We ran r2SCAN on CaYCo2Si (Imm2) and found that its volume of the conventional unit cell (Z = 2) is 179.9 Å³.
We ran PET-OMat-S (machine-learned potential) on MnFeCo3Ni3 (P4mm) and found that its volume of the conventional unit cell (Z = 1) is 88.67 Å³.
When Y2Hf2N3 (C2/m) is calculated with r2SCAN, the unit-cell volume (14 atoms) is 212.0 Å³.
When CoNi3Si8 (Pmmm) is calculated with GFN1-xTB (tight binding), the cell volume V (12 atoms) is 174.4 Å³ and the volume per atom is 14.53 Å³.
When alpha-GaN is calculated with LDA, the volume of the unit cell (Z = 2) is 44.89 Å³ and the volume per atom is 11.22 Å³.
We ran PBEsol on Mn6O (P-31m) and found that its unit-cell volume is 68.68 Å³, its number of atoms in the cell is 7 and its volume per atom is 9.811 Å³.
When MgW3H2 (C2/m) is calculated with r2SCAN, the unit cell volume is 141.0 Å³ and the number of atoms in the cell is 12.
When LiRh (P-6m2) is calculated with r2SCAN, the unit cell volume (2 atoms) is 26.24 Å³.